Calculated properties

We ran hybrid DFT (HSE06) on BiSbOSe₂ in P4/nmm and found that its calculated band gap is 0.1 eV.

We ran hybrid DFT (HSE06) on Ni₃Sn₂Se₂ in R3̄m and found that its calculated band gap is 0.0 eV.